First-principles data

K2NaBP2 in No. 12, (110) slab / DFT (r2SCAN) / surface energy σ 0.37 J m-2
Sr5La in Amm2 / DFT (r2SCAN) / La 5d electron count per atom (filled states) 2.6 / occupied La 5d band center relative to the Fermi level -0.67 eV / La 4f electron count per atom (filled states) 0.1 / occupied La 4f band center relative to the Fermi level -0.53 eV
AgAlTeS in No. 24, (110) slab, AgAlTe2-terminated, with S beneath, from the bulk band edges / r2SCAN+rVV10 / E_vac − E_VBM 5.66 eV
Sc3Pd4Ag in No. 166 / DFT (r2SCAN) / ε1 at 633 nm -2.1 / ε″(633 nm) 7.0